At the hybrid DFT (HSE06) level, Ba2CeScO6 (I4/m) shows a theoretical band gap of 0.0 eV. At the DFT (r2SCAN) level, SrZnGe3 (I4mm) shows a quadrupole coupling size (Zn) of 4.01 MHz and a highest NQR line (Zn) of 1.20 MHz. At the r2SCAN+rVV10 level, Rb2CdInBr5 (Cmc2_1) shows an electrons per atom (filled shells, Rb 4p) of 6.0, a band centre from the valence band top (filled shells, Rb 4p) of -10.47 eV, an electrons per atom (filled shells, Cd 4d) of 10, a band centre from the valence band top (filled shells, Cd 4d) of -8.27 eV, an electrons per atom (filled shells, In 5s) of 1.9 and a band centre from the valence band top (filled shells, In 5s) of -2.59 eV. At the r2SCAN+rVV10 level, Cs2K3CuAs2 (P6_3/mmc) shows an energy above hull of 10 meV/atom, a cohesive energy of 2.28 eV/atom and a density of 3.44 g/cm³. At the r2SCAN+rVV10 level, Cu2SnPS4F (P2_1/c) shows a formation energy of -0.7 eV per atom. According to DFT (r2SCAN), BaAgZn2Ga (Imm2) has an elastic constant (C11) of 96.9 GPa, an elastic constant (C12) of 18.3 GPa, an elastic constant (C13) of 43.1 GPa, an elastic constant (C22) of 93.8 GPa, an elastic constant (C23) of 41.0 GPa and an elastic constant (C33) of 71.0 GPa. According to r2SCAN+rVV10, RbGeBr3 (rubidium germanium bromide) (R3m) has a hole mass (in the ab plane) of 0.12 m_e and a hole mass (along c) of 0.099 m_e. At the r2SCAN+rVV10 with HSE06 band edges level, Fd-3m Ge(110) on P3121 BaZnO2(01-12) shows a valence offset (film less substrate) of 3.14 eV and a conduction offset (film less substrate) of -0.173 eV. At the DFT (r2SCAN) level, CaMgGa2 (Pnma) shows an interband ε2 (0.5 eV) of 62, an interband ε2 (0.75 eV) of 42, an interband ε2 (1 eV) of 29, an interband ε2 (1.25 eV) of 20, an interband ε2 (1.5 eV) of 20 and an interband ε2 (2 eV) of 17. At the DFT (PBEsol) level, Zr8CO3 (C2/m) shows a shear modulus of 73 GPa and a Young's modulus of 190 GPa. At the r2SCAN+rVV10 level, the (02-21) surface of Te (tellurium) (R-3) (top layer Te, then Te and Te) shows a surface energy of 0.4 J/m². At the r2SCAN+rVV10 level, Ba6Ni2SiO7 (P1) (two solute atoms far from each other) (remark: doubtful: it includes the strain energy of another functional's geometry) shows an interaction energy of the pair (negative for attraction) of -3.189 eV.